DFT results

LiCdCl3 (C2/m) by the RPA on the volume (on r2SCAN's orbitals) -> V0 (RPA) 21.88 Å3/atom
BiSrO₂Br (Cmcm, no. 63), bromine vacancy by r2SCAN with HSE06 band edges (remark: further charges may be stable) -> (+/0) donor level above the valence band 3.20 eV, (+/0) donor level below the conduction band 1.05 eV, (0/-) acceptor level above the valence band 3.83 eV, (0/-) acceptor level below the conduction band 0.43 eV